According to vdW-DF-C09, Ti4Mo in No. 87 (remark: doubtful: it includes the strain energy of another functional's geometry) has an E_form of -0.05 eV/atom.
At the PET-MAD-S 1.6 (machine-learned potential) level, AgCu2AsTe4 in No. 121 shows a bulk modulus of 49 GPa.
According to r2SCAN, ZnIn2SnO6 in No. 146 has a sum of the elastic compliance constants s11 and s12 at 0 K of 2.93 1/TPa, a s13(0 K) of -1.35 1/TPa and a s33(0 K) of 5.87 1/TPa.
At the r2SCAN level, Na2SnF6 in P42/mnm (at 300 K) shows a force from third-order IFCs as % of that from second-order IFCs at classical thermal displacements of 21, a four-phonon scattering as a percentage of all scattering of heat-carrying phonons of 22 and a wave-like tunneling share of κL in percent of 20.
According to r2SCAN, SmAu2In in No. 225 has a bare Drude plasma energy of 6.04 eV, a lowest bulk plasmon energy of 12.20 eV, a negative of the ratio of the real to the imaginary part of the permittivity at 633 nm of 1.5, a solar-weighted absorptance of an optically thick sample of 30 %, a daylight transmittance of a 10 nm film of 39 % and an average imaginary part of the interband relative permittivity (800–2500 nm) of 44.
According to HSE06, a Mn4B2S6O25(10-11) slab in No. 147 (top layer O (out of MnO3), then half a plane of O, S, MnO2 (out of MnO3) and O, from the bulk band edges) has a surface electron affinity of 2.23 eV.
According to r2SCAN, La2Zn2PSbO2 in P4mm (+1.5% uniaxial strain along [100]) has a lowest q = 0 optical phonon frequency ν_opt (minus sign if imaginary) of 54.27 cm⁻¹.
According to r2SCAN, 15R-SiC (+1.6% biaxial strain in the (11-20) plane) has a lowest q = 0 optical phonon frequency ν_opt (minus sign if imaginary) of 168.3 cm⁻¹.
According to r2SCAN, TlAlSi3O8 in No. 2 has a ⟨V_Bader⟩(Tl) of 30.9 Å^3, a ⟨V_Bader⟩(Al) of 3.5 Å^3, a ⟨V_Bader⟩(Si) of 2.7 Å^3 and a ⟨V_Bader⟩(O) of 18.0 Å^3.
At the r2SCAN level, Ni2CuIn in No. 123 (on the lattice of Pd2CuIn) shows a mean nearest-neighbor separation of 2.751 Å and a mean distance d_avg of the 12 nearest atoms from the Ni site of 2.792 Å.
At the GFN1-xTB (tight binding) level, ordered W0.25Mo0.75S0.25Se1.75 in No. 156 (remark: doubtful: it relaxed to a cell whose proportions differ from the given one's by over 8%) shows a lowest q = 0 optical phonon frequency ν_opt (minus sign if imaginary) of 12.16 cm⁻¹.
According to HSE06, ZnSnF6 in Fm-3m has a calculated smallest direct gap of 6.03 eV, a calculated band gap including spin-orbit coupling of 6.03 eV and a calculated lowest direct bandgap including spin-orbit interaction of 6.03 eV.
At the TASK level, Al2Te4Se in No. 87 shows a CBM effective mass of 0.51 m0.
According to WC, Ca2CuO3 in No. 71 has a density of states within about 0.2 eV of the Fermi energy of 0.117 states/eV per atom.
According to HSE06 with spin–orbit coupling, conduction-band electrons in YP7 in No. 14 has a Seebeck coefficient S at T = 300 K and doping concentration 1e+18 cm⁻³ of -561 μV K⁻¹, a Seebeck coefficient S at T = 300 K and doping concentration 1e+19 cm⁻³ of -362 μV K⁻¹, a Seebeck coefficient S at T = 300 K and doping concentration 1e+20 cm⁻³ of -169 μV K⁻¹ and a Seebeck coefficient S at T = 300 K and doping concentration 1e+21 cm⁻³ of -40 μV K⁻¹.
At the r2SCAN level, SrIn4 in No. 139 shows a wavelength at the reflectance minimum of 740 nm and a dip reflectance of 58 %.
According to r2SCAN+rVV10, NaGdIn2Br6 in C2 has a Gd magnetic moment of 6.97 μB.
At the r2SCAN level, LaPd2Sn2 in No. 11 shows an E_form of -0.86 eV/atom.
At the r2SCAN level, a Hf3SiO8(100) slab in No. 215 shows an E_surf of 1.65 J/m².
According to SCAN, TaAg3 in P4/mmm has a cell volume per atom of 17.3 Å3/atom.
According to r2SCAN+rVV10, Ba2YSe3 in P-3m1 has an electronic density of states at the Fermi level N(EF) of 0.27 per eV per atom.
According to PBEsol, a PrCu2Si2(100) slab in No. 139 (6.0 Å film) has a net magnetic moment μ of 0.47 μB/atom.
According to r2SCAN, AuO in No. 60 has a modulus of elasticity in shear of 28 GPa and a Young's modulus E of 77 GPa.
According to HSE06, Ce2Br5Cl in Pm has a calculated smallest direct gap of 4.39 eV.